First-principles data

We ran r²SCAN and r²SCAN+rVV10 on BrCu-IV and found that its highest polar longitudinal frequency is 186 cm-1. Measurements on BrCu (zinc blende, F-43m) find a zone-centre LO phonon of 169 cm⁻¹ (190 K, Raman).
We ran r²SCAN+U and HSE06 on Ba₂O₆VZr (I4/mmm) and found that its highest polar longitudinal frequency is 744 cm-1.
We ran r²SCAN and r²SCAN+rVV10 on ZnBeTe2 (Cm) and found that its highest polar longitudinal frequency is 476 cm-1.
When LiMgAl3H12 (P21/c) is calculated with r2SCAN, the highest polar longitudinal frequency is 2024 cm-1.
We ran r2SCAN on ordered Mg₀.₅Hg₀.₅O (R-3m) and found that its highest polar longitudinal frequency is 744 cm-1.
We ran r²SCAN+U and HSE06 on MnO₇TeV₂ (P-1) and found that its highest polar longitudinal frequency is 941 cm-1.
We ran r²SCAN+U+rVV10 and HSE06 on Br₉Mo₂Rb₃ (P6₃/mmc) and found that its highest polar longitudinal frequency is 260 cm-1.
When Ba₂Cu₂S₅Th (C2/m) is calculated with r2SCAN, the highest polar longitudinal frequency is 337 cm-1.
We ran r²SCAN+U and HSE06 on sarcopside-type Co₃O₈P₂ (P2₁/c) and found that its highest polar longitudinal frequency is 1151 cm-1.